Computed values

sodium yttrium oxide (C2/c), neutral Na-on-Y antisite defect (site 2 of 2), supercell of 32 atoms / DD-RSH-CAM / calculated largest energy gap near the Fermi level 4.347 eV / calculated energy gap between occupied and unoccupied states 2.044 eV / net spin magnetisation per cell 2 μ_B / maximum local spin moment 0.806 μ_B
Ba2CuAg (Amm2) / r2SCAN / real part of the relative permittivity at 633 nm -6.1 / Im(ε) at 633 nm 8.5